## Fe₂OsAl (space group Imma)
r2SCAN with spin-orbit coupling in second variation results
orbital moment of the most magnetic atom in r2SCAN: 0.092 μB

## Mn₃Co₂ (space group R3̄m)
r2SCAN with spin-orbit coupling in second variation results
orbital moment of the most magnetic atom in r2SCAN: 0.006 μB